Calculated properties

Within r2SCAN, Au2PdGa (space group Fmmm, No. 69) is found to have a Drude plasma frequency of 5.39 eV, a root-mean-square Fermi velocity of 7.80 ×10⁵ m/s, an interconnect figure of merit ρλ of 14.0 ×10⁻¹⁶ Ω m², a lowest free-carrier plasma energy of 4.81 eV, a plasma frequency along the direction where it is highest of 6.34 eV and a ρλ along the most favorable axis of 11.0 ×10⁻¹⁶ Ω m².